Calculated properties

DFT (r2SCAN) run on Mn3Co (Cmcm) finished: magnetisation μ0M in r2SCAN = 1.01 T